| Crystal | Symmetry | Functional | Energy above hull [meV/atom] | Cohesive energy [eV/atom] | States at Fermi level [per eV per atom] | Unenhanced Sommerfeld coefficient [mJ/(mol K²)] | Density [g/cm³] | Formation energy with spin-orbit coupling [eV/atom] |
|---|---|---|---|---|---|---|---|---|
| LaAlSn | I41md | r²SCAN | 0.0 | 4.28 | 0.14 | 0.99 | 5.83 | -0.690 |